Computed values

| Compound | Symmetry | Theory | Average interband ε$_2$ from 800 to 2500 nm | ⟨σ$_{abs}$⟩/V over the 700–1350 nm band for a small sphere in H₂O [μm² per μm³] | ⟨σ$_{abs}$⟩/V over the 400–700 nm band for a small sphere in H₂O [μm² per μm³] |
|---|---|---|---|---|---|
| HoNiO3 | Pnma | DFT (r2SCAN) | 6.0 | 13.03 | 16.8 |